Calculated properties

We ran MS1 on zinc-blende MgSe (F-43m) and found that its cell volume (8 atoms) is 212.5 Å³ and its volume per atom is 26.57 Å³.
We ran PET-OMat-S (machine-learned potential) on AuBiS₂ (R-3m) and found that its cell volume (hexagonal axes) is 355.8 Å³ and its number of formula units Z is 3.
We ran r²SCAN+rVV10 on ZnPdGa2Te5 (P3m1) and found that its cell volume is 2015 Å³ and its number of atoms in the cell is 72.
We ran BEEF-vdW on TiMo₃S₆Te₂ (P3m1) and found that its cell volume (12 atoms) is 258.3 Å³ and its volume per atom is 21.52 Å³.
We ran MACE-MPA-0 (machine-learned potential) on NiIrSi₂ (Pmn2₁) and found that its cell volume is 107.6 Å³ and its number of atoms in the cell is 8.
We ran vdW-DF3-opt2 on tetragonal perovskite barium titanate and found that its cell volume (5 atoms) is 64.25 Å³.
When ZnSbAs₂ (Cm) is calculated with SG4, the cell volume (8 atoms) is 171.0 Å³.
When gamma-tellurium dioxide is calculated with PET-OMAD-S+D3(BJ) (machine-learned potential) (remark: doubtful: it relaxed to a cell whose proportions differ from the given one's by over 8%), the cell volume is 164.4 Å³ and the number of atoms in the cell is 12.
We ran SevenNet-l3i5 (machine-learned potential) on MoC (P63/mmc) and found that its cell volume is 41.92 Å³ and its number of formula units Z is 2.
We ran r2SCAN on TaNiB (Pnma) and found that its cell volume (Z = 4) is 130.1 Å³.
When In₄PAs₃ (Pmm2) is calculated with PBEsol, the cell volume (8 atoms) is 220.3 Å³ and the volume per atom is 27.53 Å³.
We ran r²SCAN+rVV10 on NaYIn2Br6 (R3) and found that its cell volume (hexagonal axes) is 995.4 Å³ and its number of formula units Z is 3.